[r²SCAN] Sc2Ni5B4 in C2: E_hull = 58 meV atom⁻¹, energy of cohesion = 5.63 eV per atom, electronic density of states at the Fermi level N(E_F) = 0.61 per eV per atom, bare linear specific-heat coefficient γ_b = 15.7 mJ/(mol K²), density = 6.18 g/cm^3